Calculated properties

BEEF-vdW gives KBiO2 (C2/c) a total spin moment of 0.00 μB per formula unit. r2SCAN+U predicts that MnSnSb2O8 (Cmmm) has a total spin moment of 0.00 μB per formula unit. r2SCAN+U gives Ba2La4CuPtO10 (Cmmm) (remark: the magnetic order is undecided) a M_tot per f.u. of 1.00 μ_B. PBE+U predicts that AgVAs2O7 (P-1) (remark: another spin order may be lower) has a total spin moment of 2.00 μB per formula unit. r2SCAN gives spinel ZnIn2O4 (Fd-3m) a net magnetisation of 0.00 μB per formula unit. r2SCAN predicts that Hf12Sn3TcO32 (C2) (remark: the magnetic order is undecided) has a total magnetic moment of 3.00 μB/formula unit. r2SCAN+rVV10 gives Al3SbTe2 (P3m1) a magnetic moment of 0.00 μB per formula unit. PBEsol predicts that Pd5TlAs (P4/mmm) has a total spin moment of 0.00 μB per formula unit. r2SCAN+rVV10 gives NiTiTe4 (P4/nbm) (remark: the magnetic order is undecided) a M_tot per f.u. of 0.09 μ_B. r2SCAN+rVV10 predicts that NbCo2CdP3 (P21/m) has a magnetic moment of 0.00 μB per formula unit. PBEsol gives TaNbCo4 (P-6m2) (remark: doubtful; another spin order may be lower) a magnetic moment of 1.90 μB per formula unit. SCAN predicts that K3NaFeCl6 (R-3m) (remark: another spin order may be lower) has a magnetic moment of 4.00 μB per formula unit.